{"formula": "Bi14MoO24", "sg": "P1, No. 1", "xc": "r2SCANh", "calculated bandgap energy [eV]": 3.87}
{"formula": "ordered K0.5Na0.5ZnAs", "sg": "P-3m1, No. 164", "xc": "GGA-PBEsol", "lowest zone-centre optic mode frequency (negative when imaginary) [cm^-1]": 48.41, "average lattice thermal conductivity at 300 K [W/mK]": 2.702, "basal-plane (⊥ c) lattice thermal conductivity at T = 300 K [W/mK]": 3.677, "c-axis lattice thermal conductivity at 300 K [W/mK]": 0.751, "Tr(κL)/3 at 300 K with zero isotopic mass variance [W/mK]": 2.730}
{"formula": "rutile GeO2", "sg": "P42/mnm", "case": "As on Ge's site next to a vacancy of Ge", "xc": "HSE", "remark": "the host may rearrange around As_Ge–v_Ge(0); As_Ge–v_Ge can rearrange into a lower defect", "defect magnetic moment μ in the q = 0 state [μB]": 1}
{"formula": "MgPSe2S", "sg": "C2/m, No. 12", "case": "conduction electrons", "xc": "HSE06 with spin–orbit coupling", "highest power factor normalised by the relaxation time at 300 K [×10¹⁰ W/(m K² s)]": 17, "highest power factor normalised by the relaxation time at 600 K [×10¹⁰ W/(m K² s)]": 40, "highest power factor normalised by the relaxation time at 900 K [×10¹⁰ W/(m K² s)]": 61}
{"formula": "Cu2CrSe4", "sg": "I-42m", "case": "at 600 K", "xc": "r2SCAN+rVV10", "frequency ω at which the normalized cumulative κL of 100 nm grains reaches 50% [cm^-1]": 47, "frequency ω at which the normalized cumulative κL of 100 nm grains reaches 90% [cm^-1]": 116}
{"formula": "Sr2TiPd3As4", "sg": "P-4m2, No. 115", "case": "neutral Sr-on-Ti antisite defect (Sr(Ti)), 40-atom cell, chemical potentials of the pure elements", "xc": "DFT-LDA", "remark": "doubtful: it includes the strain energy of another functional's geometry", "formation energy [eV]": -0.29}
{"formula": "Ag2HgSnTeS3", "sg": "Cm", "xc": "r2SCAN+rVV10", "4d orbital population per Ag atom (occupied states)": 9.8, "Ag 4d-band center vs. VBM (occupied states) [eV]": -3.58, "5d orbital population per Hg atom (occupied states)": 10, "Hg 5d-band center vs. VBM (occupied states) [eV]": -7.03, "5s orbital population per Sn atom (occupied states)": 1.2, "Sn 5s-band center vs. VBM (occupied states) [eV]": -8.82}
{"formula": "La2RhAgGa", "sg": "P21/m", "xc": "r²SCAN", "optical absorption per unit volume of a small spherical particle in water between 400 and 700 nm [μm²/μm³]": 19, "optical absorption per unit volume of a small spherical particle in water between 700 and 1350 nm [μm²/μm³]": 5.7}